First-principles data

| Compound | Space group | Theory | Result |
|---|---|---|---|
| BaIr4S8 | C2/m | DFT (r2SCAN) | main component V_zz of the EFG tensor at Ba -19.4 ×10²¹ V/m²; EFG asymmetry parameter η at the Ba site 0.89; Ba quadrupolar coupling magnitude 111 MHz; highest zero-field quadrupole resonance frequency of the Ba nuclei 62.2 MHz |
| CaIr3B2 | P6/mmm | DFT (r2SCAN) | main component V_zz of the EFG tensor at Ca 4.80 ×10²¹ V/m²; EFG asymmetry parameter η at the Ca site 0.00; Ca quadrupolar coupling magnitude 4.73 MHz; highest zero-field quadrupole resonance frequency of the Ca nuclei 1.01 MHz; EFG asymmetry parameter η at the B site 0.00 |
| Zn2TeSe | P-4m2 | r²SCAN+rVV10 | main component V_zz of the EFG tensor at Se -4.55 ×10²¹ V/m²; EFG asymmetry parameter η at the Se site 0.00 |
| TlGdW2O8 | C2/c | DFT (r2SCAN) | main component V_zz of the EFG tensor at Tl -2.17 ×10²¹ V/m²; EFG asymmetry parameter η at the Tl site 0.53; main component V_zz of the EFG tensor at Gd 11.8 ×10²¹ V/m²; EFG asymmetry parameter η at the Gd site 0.40; Gd quadrupolar coupling magnitude 362 MHz; highest zero-field quadrupole resonance frequency of the Gd nuclei 186 MHz |
| CeOsP2 | R-3m | DFT (r2SCAN) | main component V_zz of the EFG tensor at P 1.27 ×10²¹ V/m²; EFG asymmetry parameter η at the P site 0.00 |
| Ca2NiAu3Al4 | P-4m2 | DFT (r2SCAN) | main component V_zz of the EFG tensor at Ca 0.99 ×10²¹ V/m²; EFG asymmetry parameter η at the Ca site 0.16; Ca quadrupolar coupling magnitude 0.979 MHz; highest zero-field quadrupole resonance frequency of the Ca nuclei 0.209 MHz; main component V_zz of the EFG tensor at Ni -0.37 ×10²¹ V/m²; EFG asymmetry parameter η at the Ni site 0.00 |
| ZrCr2 | I4_1/amd | DFT (r2SCAN) | main component V_zz of the EFG tensor at Zr 2.27 ×10²¹ V/m²; EFG asymmetry parameter η at the Zr site 0.00; Zr quadrupolar coupling magnitude 9.66 MHz; highest zero-field quadrupole resonance frequency of the Zr nuclei 2.90 MHz; main component V_zz of the EFG tensor at Cr -2.53 ×10²¹ V/m²; EFG asymmetry parameter η at the Cr site 0.76 |
| RbTlGeOSeS | C2/m | r²SCAN+rVV10 | main component V_zz of the EFG tensor at Ge 9.35 ×10²¹ V/m²; EFG asymmetry parameter η at the Ge site 0.29; Ge quadrupolar coupling magnitude 44.3 MHz; highest zero-field quadrupole resonance frequency of the Ge nuclei 7.33 MHz; main component V_zz of the EFG tensor at O -9.07 ×10²¹ V/m²; EFG asymmetry parameter η at the O site 0.95 |
| SnGe3Se4 | Pmn21 | r²SCAN+rVV10 | main component V_zz of the EFG tensor at Sn -14.8 ×10²¹ V/m²; EFG asymmetry parameter η at the Sn site 0.46 |
| LiSrRuF6 | P312 | DFT (r2SCAN) | main component V_zz of the EFG tensor at F 10.9 ×10²¹ V/m²; EFG asymmetry parameter η at the F site 0.29 |
| La2Co3Si | R-3m | DFT (r2SCAN) | main component V_zz of the EFG tensor at La 13.8 ×10²¹ V/m²; EFG asymmetry parameter η at the La site 0.05; La quadrupolar coupling magnitude 68.6 MHz; highest zero-field quadrupole resonance frequency of the La nuclei 14.7 MHz; main component V_zz of the EFG tensor at Co 3.91 ×10²¹ V/m²; EFG asymmetry parameter η at the Co site 0.54 |
| CsNa2MnO4 | I-42m | r²SCAN+U | main component V_zz of the EFG tensor at O 7.72 ×10²¹ V/m²; EFG asymmetry parameter η at the O site 0.15; O quadrupolar coupling magnitude 4.78 MHz; highest zero-field quadrupole resonance frequency of the O nuclei 1.43 MHz |
| SrIn | Pmma | DFT (r2SCAN) | main component V_zz of the EFG tensor at Sr -1.23 ×10²¹ V/m²; EFG asymmetry parameter η at the Sr site 0.43; Sr quadrupolar coupling magnitude 9.07 MHz; highest zero-field quadrupole resonance frequency of the Sr nuclei 1.49 MHz; main component V_zz of the EFG tensor at In -2.38 ×10²¹ V/m²; EFG asymmetry parameter η at the In site 0.44 |
| AgAuSb4 | P2/m | r²SCAN+rVV10 | main component V_zz of the EFG tensor at Ag 0.69 ×10²¹ V/m²; EFG asymmetry parameter η at the Ag site 0.99 |
| La2InGa2 | Cmmm | DFT (r2SCAN) | main component V_zz of the EFG tensor at La 9.09 ×10²¹ V/m²; EFG asymmetry parameter η at the La site 0.49; La quadrupolar coupling magnitude 45.3 MHz; highest zero-field quadrupole resonance frequency of the La nuclei 9.46 MHz; main component V_zz of the EFG tensor at In 5.26 ×10²¹ V/m²; EFG asymmetry parameter η at the In site 0.22 |
| Mg4ZrPt15 | P4/mmm | DFT (r2SCAN) | main component V_zz of the EFG tensor at Zr -0.61 ×10²¹ V/m²; EFG asymmetry parameter η at the Zr site 0.00; Zr quadrupolar coupling magnitude 2.59 MHz; highest zero-field quadrupole resonance frequency of the Zr nuclei 0.776 MHz |